First-principles data

monoclinic Ca₄DyO₁₀B₃ (space group Cm) by DFT (r2SCAN) → energy of formation -3.24 eV per atom
Mn2Pd4SiGe (space group Amm2), spins alternating (110) planes by DFT (PBEsol) → volume 14.4 Å³ per atom
ScRhIn (space group Pnma) by DFT (r2SCAN) → interband ε2 (0.5 eV) 56, interband ε2 (0.75 eV) 45, interband ε2 (1 eV) 34, interband ε2 (1.25 eV) 27, interband ε2 (1.5 eV) 24, interband ε2 (2 eV) 23
tetragonal AlZnPt₂ (space group I4/mmm) by DFT (r2SCAN) → shear modulus 79.6 GPa, Young's modulus 211 GPa, Poisson ratio 0.33, density 14.1 g/cm³, hydrostatic bulk modulus 205 GPa, universal anisotropy index 0.54
BaLa4Ag5 (space group P4/mmm) by DFT (r2SCAN) → plasma frequency 3.95 eV, rms Fermi velocity 4.70 ×10⁵ m/s, resistivity times mean free path 15.3 ×10⁻¹⁶ Ω m², lowest plasma frequency 2.93 eV, highest plasma frequency 4.38 eV, resistivity times mean free path along best axis 12.5 ×10⁻¹⁶ Ω m²
tetragonal PdMg₃Ag₈Si₄Se₁₆ (space group P-4m2), treated as non-magnetic by HSEsol → calculated band gap 0.00 eV
BaSm2PtO5 (space group P4/mbm), Mg on Sm's site by r²SCAN with HSE06 band edges (remark: further charges may be stable) → emission width at 300 K (electron capture at charge 0) 0.58 eV
rhombohedral Re₂Sr₃O₉ (space group R-3m) by DFT (r2SCAN) → states at Fermi level with spin-orbit coupling 0.27 per eV per atom
(001)-oriented triclinic BaCaO₄ surface (space group P-1), O termination above Ba, from the bulk band edges by hybrid DFT (HSE06) → surface electron affinity 0.86 eV
triclinic Sn₂RaO₅ (space group P-1) by hybrid DFT (HSE06) → calculated least direct gap 3.67 eV, calculated band gap with spin-orbit coupling 3.62 eV, density 6.62 g/cm³, energy above competing phases 19 meV/atom
orthorhombic RaRbAs (space group Pnma) by DFT (r2SCAN) → energy of formation -0.88 eV per atom
tetragonal Bi₂MnZr₄ (space group I4/mcm) by DFT (r2SCAN) → largest atomic moment 2.65 μB, magnetisation 0.00 T, size of the spin polarisation at Fermi level 0.00 %, lead of parallel spins over the best other order -25 meV per magnetic atom